hexagonal LuPdSn (space group #189) / r2SCAN (remark: metallic, and in good metals electrons carry most of the heat) / bulk over shear modulus 3.79 / longitudinal sound speed 3.65 km/s / transverse sound speed 1.61 km/s / mean sound speed 1.82 km/s / Debye temperature 197 K / minimum lattice thermal conductivity 0.51 W/(m K)
Pu2O3 (space group Ia-3) / r2SCAN / bulk over shear modulus 2.78 / longitudinal sound speed 4.15 km/s / transverse sound speed 2.05 km/s / mean sound speed 2.30 km/s / Debye temperature 268 K / minimum lattice thermal conductivity 0.70 W/(m K)
orthorhombic TaNb4C5 (space group #71) / r2SCAN (remark: metallic, and in good metals electrons carry most of the heat) / bulk over shear modulus 1.47 / longitudinal sound speed 8.18 km/s / transverse sound speed 4.89 km/s / mean sound speed 5.41 km/s / Debye temperature 720 K / minimum lattice thermal conductivity 2.0 W/(m K)
Sr3Au4Sn7 (space group C2/m) / r2SCAN (remark: metallic, and in good metals electrons carry most of the heat) / bulk over shear modulus 2.78 / longitudinal sound speed 3.21 km/s / transverse sound speed 1.58 km/s / mean sound speed 1.78 km/s / Debye temperature 179 K / minimum lattice thermal conductivity 0.41 W/(m K)
tetragonal SrNb4O6 (space group #123) / r2SCAN (remark: metallic, and in good metals electrons carry most of the heat) / bulk over shear modulus 1.78 / longitudinal sound speed 7.37 km/s / transverse sound speed 4.17 km/s / mean sound speed 4.64 km/s / Debye temperature 591 K / minimum lattice thermal conductivity 1.6 W/(m K)
orthorhombic HgZn3O4 (space group #31) / r2SCAN / bulk over shear modulus 4.62 / longitudinal sound speed 4.85 km/s / transverse sound speed 1.99 km/s / mean sound speed 2.25 km/s / Debye temperature 285 K / minimum lattice thermal conductivity 0.89 W/(m K)
tetragonal V3W4Mo (space group #123) / r2SCAN (remark: metallic, and in good metals electrons carry most of the heat) / bulk over shear modulus 2.93 / longitudinal sound speed 5.33 km/s / transverse sound speed 2.58 km/s / mean sound speed 2.90 km/s / Debye temperature 352 K / minimum lattice thermal conductivity 0.97 W/(m K)
tetragonal V5Cr4Co (space group #123) / r2SCAN (remark: metallic, and in good metals electrons carry most of the heat) / bulk over shear modulus 2.20 / longitudinal sound speed 5.93 km/s / transverse sound speed 3.16 km/s / mean sound speed 3.53 km/s / Debye temperature 453 K / minimum lattice thermal conductivity 1.3 W/(m K)
monoclinic Co2Ni8Zn (space group #12) / r2SCAN (remark: metallic, and in good metals electrons carry most of the heat) / bulk over shear modulus 2.15 / longitudinal sound speed 6.06 km/s / transverse sound speed 3.24 km/s / mean sound speed 3.62 km/s / Debye temperature 489 K / minimum lattice thermal conductivity 1.4 W/(m K)
MgNiO3 (space group R-3) / r2SCAN+U / bulk over shear modulus 1.83 / longitudinal sound speed 8.30 km/s / transverse sound speed 4.67 km/s / mean sound speed 5.20 km/s / Debye temperature 736 K / minimum lattice thermal conductivity 2.2 W/(m K)
tetragonal ThBi2 (space group #129) / r2SCAN+rVV10 (remark: metallic, and in good metals electrons carry most of the heat) / bulk over shear modulus 2.25 / longitudinal sound speed 3.18 km/s / transverse sound speed 1.68 km/s / mean sound speed 1.88 km/s / Debye temperature 177 K / minimum lattice thermal conductivity 0.36 W/(m K)
orthorhombic Ti5Pt6Zn (space group #71) / r2SCAN (remark: metallic, and in good metals electrons carry most of the heat) / bulk over shear modulus 2.38 / longitudinal sound speed 4.90 km/s / transverse sound speed 2.54 km/s / mean sound speed 2.85 km/s / Debye temperature 342 K / minimum lattice thermal conductivity 0.91 W/(m K)
MnNb3O8 (space group Cm) / r2SCAN+U / bulk over shear modulus 3.38 / longitudinal sound speed 7.03 km/s / transverse sound speed 3.24 km/s / mean sound speed 3.65 km/s / Debye temperature 453 K / minimum lattice thermal conductivity 1.3 W/(m K)